Task: estimate the DFT-HSE06 result for RbPu₃Br₈ (space group Pm3̄m).
Answer: calculated bandgap 0.00 eV

Task: estimate the r2SCAN+U result for Li₅Mn₃Cr₂O₁₀ (space group P1̄).
Answer: nearest-neighbour Mn–O distance 1.88 Å, nearest-neighbour Cr–O distance 1.94 Å and nearest-neighbour Li–O distance 1.98 Å

Q: What does DFT-r2SCAN give for Hf2FeCo (space group Fm-3m)?
A: The V/N is 15.7 Å^3/atom.

Task: estimate the DFT-r2SCAN result for BaSr₂GaO₄F (space group I4/mcm).
Answer: 2p-projected electron count per O site in the occupied bands 5.2, centre of gravity of the occupied O 2p states with respect to the top of the valence band -1.26 eV, 2p-projected electron count per F site in the occupied bands 5.8 and centre of gravity of the occupied F 2p states with respect to the top of the valence band -4.16 eV

Task: estimate the DFT-HSE06 result for Te on Sb's site in Sb2S3 (space group C2/m) (site 4i at 0.01 0 0.29).
Answer: (+/-) CTL above the VBM 1.05 eV, (+/-) CTL below the CBM 0.71 eV, (-/3-) CTL above the VBM 1.25 eV and (-/3-) CTL below the CBM 0.51 eV

Task: estimate the DFT-HSE06 result for Y2LuAlO (space group P4/mmm) (at 15 GPa).
Answer: lowest optical phonon frequency at Γ (imaginary shown as negative) 138.6 cm⁻¹

Q: What does DFT-r2SCAN give for the HfMn₆Sn₆(101̄0) surface (space group P6/mmm) (terminated by half a layer of Sn over 4 Mn)?
A: The workfunction is 4.15 eV.

Q: What does DFT-r2SCAN give for LiNi4Si (space group Cmmm)?
A: The V/N is 10.3 Å^3/atom.